Simulation summary

LuPd2 (P6422)
functional: r2SCAN
cell volume V (9 atoms): 160.6 Å³
volume per atom: 17.84 Å³

tetragonal ScFeGeH (P4/nmm)
functional: r2SCAN
conventional cell volume (8 atoms): 101.0 Å³
volume per atom: 12.62 Å³

monoclinic AuCuIn₂O₄ (C2/m)
functional: PET-OMat-S+D3(BJ) (machine-learned potential)
unit cell volume (16 atoms): 231.0 Å³

Y3CdAl3Ge2 (P-62m)
functional: optB88-vdW
volume of the conventional unit cell (Z = 1): 190.5 Å³
volume per atom: 21.17 Å³

monoclinic Nb₄As₃P (C2)
functional: r2SCAN
volume of the conventional unit cell: 274.4 Å³
number of formula units Z: 2

AgIn4 (I4/m)
functional: PBEsol
volume of the conventional unit cell: 232.6 Å³
number of formula units Z: 2

hexagonal Mo₂In₂C (P6₃/mmc)
functional: PBEsol
conventional cell volume: 162.8 Å³
number of atoms in the cell: 10

CoSi (Fm-3m)
functional: GFN1-xTB (tight binding)
unit cell volume (Z = 4): 104.4 Å³

hexagonal Pb₂CGe (P6₃mc)
functional: PBE
unit cell volume: 205.7 Å³
number of formula units Z: 2

CaRuO2Te (P4/mmm)
functional: PBE
volume of the unit cell: 90.76 Å³
number of formula units Z: 1

AgNCO (Cmcm)
functional: LDA
remark: doubtful: it relaxed to a cell whose proportions differ from the given one's by over 8%
unit cell volume (Z = 4): 227.1 Å³
volume per atom: 14.20 Å³

trigonal MnScInF₆ (P312)
functional: r²SCAN+U
cell volume V (Z = 1): 156.8 Å³